Calculations on the calcium platinum nitride CaPtN (space group P4_2/mmc, #131) with SevenNet-l3i5 (machine-learned potential) yield a conventional cell volume of 101.6 Å³ and a number of formula units Z of 2.
Calculations on AgPdO3 (space group Cmmm) with DFT-PBEsol yield a conventional cell volume (20 atoms) of 232.4 Å³.
Calculations on FePt3Be2 (space group P4/mmm) with DFT-r2SCAN yield a unit cell volume (6 atoms) of 73.20 Å³ and a volume per atom of 12.20 Å³.
With DFT-r2SCAN, we obtain for rock-salt SnTe a cell volume V (Z = 4) of 257.6 Å³.
With PET-OMAD-S (machine-learned potential), we obtain for ZrNb3Si2C6 (space group P3m1, #156) a unit cell volume (Z = 1) of 157.5 Å³ and a volume per atom of 13.12 Å³.
Calculations on the Ir-Ru compound Ir3Ru (space group P4/mmm, #123) with DFT-r2SCAN yield a cell volume V (4 atoms) of 56.11 Å³ and a volume per atom of 14.03 Å³.
With PET-OMat-S (machine-learned potential), we obtain for the Fe-Ga compound Fe3Ga (space group I4/mmm, #139) (remark: not the ground state; doubtful: it relaxed to a cell whose proportions differ from the given one's by over 8%) a volume of the unit cell of 97.45 Å³ and a number of atoms in the cell of 8.
With DFT-PBEsol, we obtain for the calcium silver copper nitride Ca4AgCuN2 (space group Amm2, #38) a unit cell volume (Z = 2) of 305.4 Å³.
Calculations on the W-Pd compound WPd8 (space group I4/mmm, #139) with EAM (force field) yield a cell volume V (Z = 2) of 273.5 Å³.
Calculations on the Hf-Ta-Nb-Ir compound HfTaNbIr (space group F-43m, #216) with optB88-vdW yield a cell volume of 279.2 Å³ and a number of atoms in the cell of 16.
With DFT-r2SCAN, we obtain for the Cr-Fe compound CrFe3 (space group P6_3/mmc, #194) (remark: doubtful: it relaxed to a cell whose proportions differ from the given one's by over 8%) a unit cell volume (8 atoms) of 98.21 Å³.
With DFT-r2SCAN, we obtain for the Sc-Ru-Pd-Al compound ScRuPdAl (space group Pmmm, #47) a unit cell volume of 60.52 Å³ and a number of formula units Z of 1.
Calculations on LiBaGaSb2 (space group I-4m2) with DFT-PBEsol yield a unit cell volume (Z = 2) of 270.4 Å³.
With DFT-PBEsol, we obtain for RbInI4O12 (space group C2) a volume of the unit cell (36 atoms) of 613.3 Å³ and a volume per atom of 17.04 Å³.
Calculations on the Hf-Pt-Cu-Zn compound HfPtCuZn (space group F-43m, #216) with GAM yield a cell volume V of 257.4 Å³ and a number of formula units Z of 4.
Calculations on the lithium lanthanum molybdenum oxide LiLa2MoO6 (space group P2_1/c, #14) with DFT-HSE06 yield a conventional cell volume (20 atoms) of 251.8 Å³.